Simulation summary

According to DFT-PBE, RbYO2 (P63/mmc) has a total magnetic moment of 0.00 μB/formula unit.

At the HSEsol level, K2ZnSb2Te5 (#62) shows a total magnetic moment of 0.00 μB/formula unit.

At the DFT-r2SCAN level, YCuSe2 (P3m1) shows a total magnetic moment of 0.00 μB/formula unit.

According to DFT-r2SCAN, W3SiN6 (P-62m) has a total magnetic moment of 0.00 μB/formula unit.

According to r²SCAN+rVV10, TlYS2 (#194) has a total magnetic moment of 0.00 μB/formula unit.

According to r²SCAN+rVV10, K2MnP2S6 (#14) has a total magnetic moment of 0.00 μB/formula unit.

At the DFT-r2SCAN level, Cs2Mg3NpF12 (#166) shows a total magnetic moment of 0.00 μB/formula unit.

At the DFT-HSE06 level, In2TiFCl4 (#123) (remark: another spin order may be lower) shows a total magnetic moment of 1.00 μB/formula unit.

According to DFT-r2SCAN, TiIrO4 (#119) has a total magnetic moment of 0.00 μB/formula unit.

At the r²SCAN+U level, ZnCoFe4O8 (#216) shows a total magnetic moment of 17.00 μB/formula unit.

According to DFT-r2SCAN, CsAl(CN2)2 (#122) has a total magnetic moment of 0.00 μB/formula unit.

According to revTPSS, L12 ScPt3 (Pm-3m) has a total magnetic moment of 0.00 μB/formula unit.

At the DFT-r2SCAN level, Zr36Cd18N19 (#38) shows a total magnetic moment of 0.00 μB/formula unit.

According to DFT-r2SCAN, CuGeSi3As3 (#160) has a total magnetic moment of 0.00 μB/formula unit.

At the DFT-PBEsol level, Ni2In3 (#164) shows a total magnetic moment of 0.00 μB/formula unit.

According to DFT-HSE06, GeO2 (#162) has a total magnetic moment of 0.00 μB/formula unit.